r2SCAN+U gives the magnesium chromium niobium oxide Mg₂CrNb₂O₈ (P1̄, no. 2) an energy of formation of -2.87 eV/atom. r2SCAN gives Gd₂GeWO₈ (I4̄, no. 82) an energy of formation of -2.92 eV/atom.